DFT results

formula & theory & remark & result \\
\hline
P4/nmm InBi(001) on Aea2 Si2CN4(100) & r2SCAN+rVV10 with HSE06 band edges & this method failed a lab check: a barrier's change between two metals on one substrate & n-type Schottky barrier height 3.05 eV; p-type Schottky barrier height 2.72 eV \\
Pd(111) on YVO4(100) & r2SCAN+rVV10 with HSE06 band edges & - & n-type Schottky barrier height 0.89 eV \\
Ta in contact with Ga2AsP(001) & r2SCAN with HSE06 band edges & this method failed a lab check: a barrier's change between two contacts on one III–V crystal; this method failed a lab check: a barrier's change between two nitrides or other such compounds on Si or Ge & n-type Schottky barrier height 1.12 eV; p-type Schottky barrier height 0.690 eV \\
Fm-3m TbTe(100) on P63cm GdInO3(10-10) & r2SCAN+rVV10 with HSE06 band edges & this method failed a lab check: a barrier's change between two metals on one substrate; 4f levels left out & n-type Schottky barrier height 0.01 eV; p-type Schottky barrier height 3.54 eV \\